Computed values

HfRhIrPt (space group Pmmm); DFT (r2SCAN); V/N 15.4 Å³ per atom